RbBF4 in Pnma; r2SCAN (remark: without LO-TO splitting); top zone-centre optical mode 1160 1/cm
C2H2N2S2 in No. 61, at 1.5 GPa; CHGNet 0.3.0+D3(BJ) (machine-learned potential) (remark: doubtful: it relaxed to a cell whose proportions differ from the given one's by over 8%; without LO-TO splitting); top zone-centre optical mode 2976 1/cm
PbTiSr2O6 in No. 12; MACE-MPA-0 (machine-learned potential) (remark: without LO-TO splitting); top zone-centre optical mode 696 1/cm
HgRh2Nb in No. 139, -1% biaxial strain in the (001) plane; PBEsol (remark: without LO-TO splitting); top zone-centre optical mode 197 1/cm
Cu3Pt2 in No. 166, +2.4% biaxial strain in the (0001) plane, other dimensions held; r2SCAN (remark: without LO-TO splitting); top zone-centre optical mode 228 1/cm
CaVSeO6 in P-31c; r2SCAN (remark: without LO-TO splitting); top zone-centre optical mode 756 1/cm
Ni3Ag7 in No. 12; EAM (force field) (remark: without LO-TO splitting); top zone-centre optical mode 243 1/cm
Ba2BiCoO5 in Cmc21; r²SCAN+U (remark: has imaginary modes; without LO-TO splitting); top zone-centre optical mode 640 1/cm